DFT results

## C6CdCu2K2N6 (Cm, no. 8)
r2SCAN results
ΔEf: 0.07 eV atom⁻¹